CoFeB2 (P2_1/m) | GGA-PBEsol | cell volume (Z = 2): 61.48 Å³ | volume per atom: 7.684 Å³
Li2B3H11 (P1) | r²SCAN | cell volume: 131.8 Å³ | number of formula units Z: 1 | volume per atom: 8.240 Å³